amorphous SiO2, interstitial Ca, mean over sites
functional: HSE
remark: this method missed its lab check; a learned potential made the glass; HSE06 spreads holes too much in silica
vertical level above valence band (charge 0 to +1): 2.28 eV
vertical level below conduction band (charge 0 to +1): 5.23 eV

AlO glass (atomic ratio Al:O = 40:60), point defect P_O, mean of the individual site values
functional: HSE
remark: this method missed its lab check; a learned potential made the glass
vertical level above valence band (charge 0 to +1): 0.65 eV
vertical level below conduction band (charge 0 to +1): 4.82 eV
vertical level above valence band (charge 0 to -1): 4.54 eV
vertical level below conduction band (charge 0 to -1): 0.92 eV
vertical level above valence band (charge -1 to 0): 1.73 eV
vertical level below conduction band (charge -1 to 0): 3.73 eV

amorphous InGaZnO4, Sr on Zn's site, mean over sites
functional: HSE
remark: this method missed its lab check; a learned potential made the glass; only 2 of 6 sites gave a value
vertical level above valence band (charge +1 to 0): 1.99 eV
vertical level below conduction band (charge +1 to 0): 0.75 eV

SiNO glass (atomic ratio Si:N:O = 36.4:18.2:45.5), point defect F_O, mean of the individual site values
functional: HSE
remark: this method missed its lab check in oxides; a learned potential made the glass; HSE06 spreads holes too much in silica; only 3 of 6 sites gave a value; often inside a band
vertical level above valence band (charge 0 to -1): 5.47 eV
vertical level below conduction band (charge 0 to -1): -0.11 eV

amorphous Si2N2O, interstitial Mg, mean over sites
functional: HSE
remark: this method missed its lab check in oxides; a learned potential made the glass
vertical level above valence band (charge 0 to +1): 0.73 eV
vertical level below conduction band (charge 0 to +1): 3.97 eV

GaO glass (atomic ratio Ga:O = 40:60), point defect Ag_i, mean of the individual site values
functional: HSE
remark: this method missed its lab check; a learned potential made the glass
vertical level above valence band (charge +2 to +1): 2.33 eV
vertical level below conduction band (charge +2 to +1): 1.42 eV

LaO glass (atomic ratio La:O = 40:60), point defect Fe_La, mean of the individual site values
functional: HSE
remark: this method missed its lab check; a learned potential made the glass
vertical level above valence band (charge +1 to 0): 2.55 eV
vertical level below conduction band (charge +1 to 0): 2.22 eV
vertical level above valence band (charge 0 to -1): 4.32 eV
vertical level below conduction band (charge 0 to -1): 0.46 eV
vertical level above valence band (charge -1 to 0): 1.27 eV
vertical level below conduction band (charge -1 to 0): 3.51 eV